Computed values

r2SCAN+U predicts that Mg(VO)2(PO4)2·4H2O (space group I4/m) has an average vanadium spin moment with its induced spin polarisation included of 1 μ_B.
r2SCAN+U predicts that Li4Mn3Cr(PO4)4 (space group Pm) has an average chromium spin moment with its induced spin polarisation included of 4 μ_B.